Computed values

Within GGA-PBE, K$_{6}$Te$_{5}$ (P31m) is found to have a unit cell volume of 509.6 Å³, a number of atoms in the cell of 11 and a volume per atom of 46.33 Å³.
Within r2SCAN meta-GGA, TiCu$_{3}$ (Pmmn) is found to have a cell volume V of 101.2 Å³ and a number of formula units Z of 2.
Within GFN1-xTB (tight binding), Ge2Si (I4/mmm) (remark: doubtful: it relaxed to a cell whose proportions differ from the given one's by over 8%) is found to have a conventional cell volume (Z = 2) of 127.7 Å³.
TaNb$_{2}$WS$_{2}$O$_{6}$ (Cm) was studied in r2SCAN+D3(BJ), where its unit-cell volume equals 345.0 Å³ and its number of formula units Z equals 2.